monoclinic diphosphorus pentasulfide (P$_2$S$_5$) in C2, monoclinic by rVV10 -> conventional cell volume 325.6 Å³, number of atoms in the cell 14, volume per atom 23.26 Å³
orthorhombic TiNbMo$_{14}$ in Cmmm, orthorhombic by PBEsol -> volume of the unit cell (32 atoms) 494.5 Å³
cubic KNbS$_3$ in Pm$\bar{3}$m, cubic by vdW-DF3-opt2 -> conventional cell volume (5 atoms) 113.2 Å³
monoclinic BeC$_3$N$_2$ in P2$_1$, monoclinic by r2SCAN -> volume of the unit cell 94.44 Å³, number of formula units Z 2, volume per atom 7.870 Å³
TiZrC2 in P4/mmm by LDA -> cell volume V 44.76 Å³, number of atoms in the cell 4
monoclinic Pb$_2$GeCl$_6$ in P2$_1$/c, monoclinic by r2SCAN+rVV10 -> cell volume 927.4 Å³, number of formula units Z 4, volume per atom 25.76 Å³
rhombohedral Mo$_2$Ru$_4$AgAl in R$\bar{3}$m, rhombohedral by HSE06 -> cell volume (hexagonal axes, 24 atoms) 341.6 Å³
AgBiS in Pnma by PBEsol -> unit cell volume (Z = 4) 325.5 Å³
hexagonal ScW$_2$B$_6$ in P6/mmm, hexagonal by r2SCAN-L -> conventional cell volume (9 atoms) 80.89 Å³
Mn8TlO13 in R-3 by PBE+U -> conventional cell volume (hexagonal axes) 771.5 Å³, number of formula units Z 3
trigonal ordered NbSe$_{1.75}$S$_{0.25}$ in P3m1, trigonal by HSE06+D3(BJ) -> unit cell volume (12 atoms) 236.3 Å³, volume per atom 19.69 Å³
KNaCuAsO4 in I-4 by r2SCAN+rVV10 -> volume of the conventional unit cell 216.8 Å³, number of formula units Z 2, volume per atom 13.55 Å³
Sn2Ge6TeSSe6 in Cm by rVV10 -> volume of the unit cell (32 atoms) 840.3 Å³
Ca4PNbS8 in C2/m by PBE -> volume of the conventional unit cell 639.7 Å³, number of atoms in the cell 28
tetragonal LiAgI$_2$ in P4/mmm, tetragonal by r2SCAN -> cell volume (Z = 1) 113.4 Å³
monoclinic barium orthosilicate (Ba$_2$SiO$_4$) in P2$_1$/m, monoclinic by PBEsol -> cell volume (14 atoms) 243.4 Å³